Calculated properties

Ca2NCl (R-3m) by HSE06 hybrid DFT -> theoretical minimum direct band gap 3.47 eV
CaMgHf2O6 (R-3) by HSE06 hybrid DFT -> theoretical minimum direct band gap 6.79 eV
Li2MnCrO4 (C2/c) by HSE06 hybrid DFT -> theoretical minimum direct band gap 3.21 eV
C5H5CdIN6O (P21/c) by HSE06 hybrid DFT -> theoretical minimum direct band gap 3.38 eV, theoretical energy gap including spin-orbit interaction 3.16 eV, theoretical smallest direct gap including spin–orbit coupling (SOC) 3.16 eV
C12H20BPSi (P21) by HSE06 hybrid DFT -> theoretical minimum direct band gap 5.19 eV, theoretical energy gap including spin-orbit interaction 5.19 eV
MgMn5Ti(PO4)6 (P1) by HSE06 hybrid DFT -> theoretical minimum direct band gap 1.67 eV
KGd2CuSe4 (Cmcm) by HSE06 hybrid DFT -> theoretical minimum direct band gap 1.86 eV
Tl2SrPuCl8 (P2/m) by HSE06 hybrid DFT -> theoretical minimum direct band gap 1.00 eV